Computed values

Formula; Symmetry; Functional; Remark; Result
triclinic copper platinum oxide Cu6PtO8; #2; r²SCAN+U; -; total moment μ_tot 0.00 μB per formula unit
calcium-intercalated graphite (CaC6); -; r²SCAN; -; total magnetic moment per formula unit 0.00 μB
rhombohedral lutetium gold oxide LuAuO2; #166; HSE06; -; net moment 0.00 μB/formula unit
orthorhombic Au2PdSiSe4; #72; r²SCAN+rVV10; -; total spin moment 0.00 μB/formula unit
monoclinic LiSbO3; #12; r²SCAN; -; magnetic moment 0.00 μB/formula unit
B2 NiHf; -; r²SCAN; -; total spin moment per formula unit 0.00 μB
tetragonal lead cobalt sulfide PbCoS2; #129; PBEsol; -; magnetic moment per formula unit 0.17 μB
tetragonal niobium silicide Nb5Si3; #140; r²SCAN; -; magnetic moment per formula unit 0.00 μB
CaAuZn; Pnma; PBE; -; total moment μ_tot 0.00 μB per formula unit
monoclinic sodium platinum sulfide Na2PtS3; #12; r²SCAN+rVV10; -; magnetic moment per formula unit 0.00 μB
VCrNi6; Amm2; r²SCAN; -; net magnetic moment 4.89 μB per formula unit
cubic BaZn intermetallic; #221; r²SCAN; -; magnetic moment 0.00 μB/formula unit
tetragonal MnAg3Zn4 intermetallic; #123; optPBE-vdW; -; magnetic moment 2.65 μB per formula unit
Ba2Cd3O5; C2/m; r²SCAN; -; net magnetic moment 0.00 μB per formula unit
triclinic copper titanium oxide Cu2Ti5O11; #1; r²SCAN+U; -; total spin moment per formula unit 0.00 μB
orthorhombic cesium iron uranium selenide CsFeUSe3; #63; r²SCAN+rVV10; -; total magnetic moment per formula unit 1.00 μB
cubic barium beryllium selenide Ba3BeSe4; #217; r²SCAN+rVV10; -; total magnetic moment 0.00 μB per formula unit
hexagonal Ti16SiC8As7; #187; r²SCAN; -; total magnetic moment per formula unit 0.00 μB
trigonal lanthanum aluminum nitride LaAlN2; #144; HSE06; -; magnetic moment 0.00 μB per formula unit
tetragonal Mg2Ba8Li6NF23; #139; r²SCAN; -; total spin moment per formula unit 0.00 μB
trigonal MoTi2Si2N6; #164; r²SCAN; -; total spin moment 0.00 μB/formula unit
rhombohedral calcium ruthenium oxide CaRuO3; #167; r²SCAN; -; magnetic moment per formula unit 2.0 μB
FeVO3; C2/m; r²SCAN; -; total spin moment 3.0 μB/formula unit
tetragonal calcium iron phosphide CaFeP; #129; r²SCAN; the magnetic order is undecided; magnetic moment 2.98 μB per formula unit
trigonal tin zirconium rhenium selenide SnZrReSe6; #156; rSCAN; another spin order may be lower; net magnetic moment 2.69 μB/formula unit
cubic HfZrCo2 intermetallic; #225; PBEsol; the magnetic order is undecided; magnetic moment 0.00 μB per formula unit
Lu3C; P-3m1; LDA; -; magnetic moment per formula unit 0.00 μB
CuAu-type GaCuS2; -; r²SCAN; -; total magnetization per formula unit 0.00 μ_B
cubic perovskite BaRuO3; Pm-3m; HSE03; -; total moment μ_tot 2.22 μB per formula unit
trigonal thallium tin telluride TlSn2Te3; #164; r²SCAN; -; total magnetization per formula unit 0.00 μ_B
AgHg3Te3I; Cm; r²SCAN; -; total spin moment per formula unit 0.00 μB
orthorhombic CoSiC4O4F3; #64; r²SCAN+U+rVV10; -; total magnetic moment 0.00 μB per formula unit